DFT results

Calculations on SrEuAs2 [No. 189] with r2SCAN+rVV10 (remark: the magnetic order is undecided) yield a largest atomic moment of 6.73 μB, a magnetisation of 0.68 T, a size of the spin polarisation at Fermi level of 79 % and a lead of parallel spins over the best other order of 0.0 meV per magnetic atom. With r2SCAN+rVV10, we obtain for KTcF6 [No. 132] (remark: the magnetic order is undecided) a largest atomic moment of 1.07 μB, a magnetisation of 0.00 T and a lead of parallel spins over the best other order of -1 meV per magnetic atom. With r2SCAN+U, we obtain for Na3Mn2O5 [P-1] (remark: the magnetic order is undecided) a largest atomic moment of 3.41 μB, a magnetisation of 0.79 T and a lead of parallel spins over the best other order of 0.0 meV per magnetic atom. Calculations on LiPuSb [No. 194] with GGA-PBE yield a largest atomic moment of 5.40 μB, a magnetisation of 0.99 T, a size of the spin polarisation at Fermi level of 94 % and a lead of parallel spins over the best other order of 121 meV per magnetic atom. With GGA-PBE, we obtain for CuPtO3 [No. 65] a largest atomic moment of 0.39 μB, a magnetisation of 0.00 T, a size of the spin polarisation at Fermi level of 0.0 % and a lead of parallel spins over the best other order of -8 meV per magnetic atom. Calculations on La2CoRuO6 [No. 148] with r2SCAN+U yield a largest atomic moment of 2.55 μB, a magnetisation of 0.09 T and a lead of parallel spins over the best other order of -10 meV per magnetic atom. With r2SCAN+U, we obtain for Sr2V3O8(OH) [No. 11] a largest atomic moment of 1.50 μB, a magnetisation of 0.00 T and a lead of parallel spins over the best other order of -12 meV per magnetic atom. With r2SCAN+U, we obtain for Sr2InMoO6 [No. 14] a largest atomic moment of 0.53 μB, a magnetisation of 0.09 T and a lead of parallel spins over the best other order of 1 meV per magnetic atom. With r²SCAN, we obtain for Ba2SrTaO6 [I4/m] a largest atomic moment of 0.20 μB, a magnetisation of 0.07 T and a lead of parallel spins over the best other order of 7 meV per magnetic atom. With GGA-PBE, we obtain for NiSeO4 [No. 63] a largest atomic moment of 1.52 μB, a magnetisation of 0.00 T and a lead of parallel spins over the best other order of -51 meV per magnetic atom. With r²SCAN, we obtain for NdFeCuGe2 [I-4m2] (remark: 4f moments left out) a largest atomic moment of 2.59 μB, a magnetisation of 0.00 T, a size of the spin polarisation at Fermi level of 0.0 % and a lead of parallel spins over the best other order of -84.2 meV per magnetic atom. Calculations on Cr6ThO8 [Cmmm] with HSE yield a largest atomic moment of 2.89 μB and a magnetisation of 0.00 T. Calculations on Cr2UO6 [P-31m] with r2SCAN+U yield a largest atomic moment of 2.36 μB, a magnetisation of 0.00 T and a lead of parallel spins over the best other order of -37 meV per magnetic atom. With r²SCAN, we obtain for LaZrSn [No. 139] a largest atomic moment of 0.71 μB, a magnetisation of 0.24 T, a size of the spin polarisation at Fermi level of 23 % and a lead of parallel spins over the best other order of 64 meV per magnetic atom. With r²SCAN, we obtain for ScIn [P4/mmm] a largest atomic moment of 0.40 μB, a magnetisation of 0.00 T, a size of the spin polarisation at Fermi level of 0.0 % and a lead of parallel spins over the best other order of -4 meV per magnetic atom. Calculations on CrOs2Be [No. 225] with r²SCAN (remark: the magnetic order is undecided) yield a largest atomic moment of 0.50 μB, a magnetisation of 0.09 T, a size of the spin polarisation at Fermi level of 48 % and a lead of parallel spins over the best other order of 0.0 meV per magnetic atom.